Computed values

According to VASP (PBEsol), SnS, doped with 10^19.6 cm⁻³ K, grown at 550 °C with anion share 1 has a log₁₀ of the valence-band hole concentration in cm⁻³ of 19.92, a log₁₀ of the charge carried by compensating defects in e per cm³ of 13.57 and a dopant supersaturation of -0.0874 eV.
According to VASP (PBEsol), 4H-SiC, doped with 10^18.35 cm⁻³ B, grown at 2100 °C with anion share 1 and 10^−4 bar of hydrogen, annealed at 1600 °C (remark: hydrogen from H2 or its compound with the anion, whichever gives it the lower chemical potential) has a log₁₀ of the valence-band hole concentration in cm⁻³ of 17.69, an acceptor depth of 0.160 eV, a log10 of the solid solubility limit in atoms/cm³ of 20.04 and a dopant supersaturation of -0.982 eV.
At the VASP (PBEsol with hybrid band edges) level, SnSe, doped with 10^18.2 cm⁻³ Na, grown at 400 °C with anion share 1 shows a log₁₀ of the valence-band hole concentration in cm⁻³ of 18.65, a log₁₀ of the charge carried by compensating defects in e per cm³ of 12.66, a log10 of the solid solubility limit in atoms/cm³ of 19.78 and a dopant supersaturation of -0.374 eV.
At the DFT code (r2SCAN) level, ZnTe:Li (1% CdTe, [Li] = 10^17.5 cm⁻³, growth temperature 950 °C, anion share 0.5) shows a log₁₀ of the valence-band hole concentration in cm⁻³ of 18.45 and a dopant supersaturation of -0.940 eV.
According to VASP (PBEsol with hybrid band edges), ZnTe (dopant: Cu, doping density: 10^20.5/cm³, growth: 1000 °C at anion share 1) has a log₁₀ of the valence-band hole concentration in cm⁻³ of 19.81, a log₁₀ of the charge carried by compensating defects in e per cm³ of 19.63, a log10 of the solid solubility limit in atoms/cm³ of 20.00 and a dopant supersaturation of 0.113 eV.
According to VASP (PBEsol), InP, doped with 10^17.05 cm⁻³ Cd, grown at 800 °C with anion share 0.7 and 10^−4 bar of hydrogen, annealed at 600 °C has a log₁₀ of the valence-band hole concentration in cm⁻³ of 17.03, an acceptor depth of 0.0348 eV, a log₁₀ of the charge carried by compensating defects in e per cm³ of 14.62 and a dopant supersaturation of -0.676 eV.
At the HSE06 defect energies in mass action level, the 4H polytype of SiC containing 10^20.2 Al dopant atoms/cm³ after 2000 °C growth in a 10^−1 bar hydrogen ambient with anion share 1 followed by annealing at 1200 °C (remark: hydrogen from H2 or its compound with the anion, whichever gives it the lower chemical potential) shows a log₁₀ of the valence-band hole concentration in cm⁻³ of 19.21, a log₁₀ of the charge carried by compensating defects in e per cm³ of 17.4, a log10 of the solid solubility limit in atoms/cm³ of 20.08 and a dopant supersaturation of 0.103 eV.
At the HSE (33% exact exchange) defect energies in mass action level, GaAs, doped with 10^19.4 cm⁻³ Be, grown at 950 °C with anion share 0.5 shows a log₁₀ of the valence-band hole concentration in cm⁻³ of 19.40.